First-principles data

With r2SCAN meta-GGA, we obtain for monoclinic MnSiSn5V2 (space group No. 5) a cell volume of 350.6 Å³, a number of atoms in the cell of 18 and a volume per atom of 19.48 Å³.
Calculations on monoclinic As5PSn6 (space group No. 8) with rVV10 yield a cell volume (Z = 2) of 694.2 Å³.
Calculations on tetragonal ordered CsCaSb0.5As0.5 (space group No. 99) with r2SCAN meta-GGA yield a cell volume (6 atoms) of 242.2 Å³.
Calculations on tetragonal Pt7U3 (space group No. 139) with r2SCAN meta-GGA yield a cell volume of 380.0 Å³ and a number of formula units Z of 2.
With r2SCAN+rVV10, we obtain for Na2VF5 (space group P21/c) a cell volume (Z = 4) of 397.4 Å³ and a volume per atom of 12.42 Å³.
With GGA-PBEsol, we obtain for MgZnSc4Se8 (space group F-43m) a cell volume of 1331 Å³ and a number of formula units Z of 4.
Calculations on FeCo2Au4 (space group R-3m) with EAM (force field) yield a cell volume (hexagonal axes) of 306.2 Å³ and a number of formula units Z of 3.
With r2SCAN meta-GGA, we obtain for ZrMnB4 (space group P6/mmm) a cell volume of 54.24 Å³ and a number of formula units Z of 1.
Calculations on tetragonal ClLiO4 (space group No. 121) with OFR2 yield a cell volume (Z = 2) of 136.9 Å³.
Calculations on monoclinic ordered Zr0.5Ti0.5Ge0.5Si1.5 (space group No. 5) with r2SCAN meta-GGA yield a cell volume of 189.4 Å³ and a number of atoms in the cell of 12.
With PET-OMat-S (machine-learned potential), we obtain for monoclinic CoGePdSi (space group No. 6) a cell volume of 113.4 Å³ and a number of formula units Z of 2.
Calculations on cubic Cu4PtSm (space group No. 216) with r2SCAN meta-GGA yield a cell volume of 349.9 Å³ and a number of formula units Z of 4.